According to r2SCAN, monoclinic TiTa2HfO8 (space group P2/m) has a unit-cell volume of 141.4 Å³, a number of formula units Z of 1 and a volume per atom of 11.78 Å³. At the PBEsol level, cubic Os4Mo4V5Ta3 (space group P-43m) shows a volume of the conventional unit cell of 233.0 Å³ and a number of formula units Z of 1. At the r2SCAN level, CaBi3O4Te2 (space group Cmcm) shows a unit-cell volume of 837.6 Å³ and a number of atoms in the cell of 40. At the revTPSS level, D023 hafnium trialuminide shows a unit-cell volume of 268.3 Å³ and a number of atoms in the cell of 16. According to HSE12, orthorhombic Al4Ni2TaTi (space group Pmm2) has a volume of the conventional unit cell (8 atoms) of 113.8 Å³. At the PBE level, trigonal VNb3C2 (space group P3m1) shows a volume of the conventional unit cell (6 atoms) of 80.44 Å³ and a volume per atom of 13.41 Å³. At the PBEsol level, tetragonal VInPb2O6 (space group P4/mmm) shows a unit cell volume (10 atoms) of 129.1 Å³. At the r2SCAN level, tetragonal Cu2MgGeTe4 (space group I-42m) shows a volume of the unit cell of 455.2 Å³, a number of atoms in the cell of 16 and a volume per atom of 28.45 Å³. At the r2SCAN level, Ba2CrNbO6 (space group R3m) shows a unit-cell volume (hexagonal axes, Z = 6) of 830.4 Å³. According to r2SCAN+U, trigonal CrCuSrF6 (space group P-31c) has a unit cell volume (18 atoms) of 260.6 Å³. At the HSEsol level, double perovskite TaLa2LiO6 shows a unit cell volume of 251.8 Å³, a number of formula units Z of 2 and a volume per atom of 12.59 Å³. According to r2SCAN, tetragonal AgNi3Fe2 (space group P4/mmm) (remark: doubtful: it relaxed to a cell whose proportions differ from the given one's by over 8%) has a unit cell volume of 73.49 Å³, a number of formula units Z of 1 and a volume per atom of 12.25 Å³. At the r2SCAN level, Ag2MgGeS4 (space group I-4) shows a conventional cell volume of 357.4 Å³, a number of atoms in the cell of 16 and a volume per atom of 22.34 Å³. According to AM05, monoclinic Al7InN5As3 (space group Pm) has a unit cell volume of 238.0 Å³, a number of atoms in the cell of 16 and a volume per atom of 14.87 Å³. At the r2SCAN level, orthorhombic CdZn2Pd3Y3 (space group Amm2) shows a volume of the conventional unit cell (18 atoms) of 364.4 Å³. According to PBEsol, monoclinic Sr2Ca2Mg2P2BiSb (space group Cm) has a unit-cell volume of 563.5 Å³ and a number of formula units Z of 2.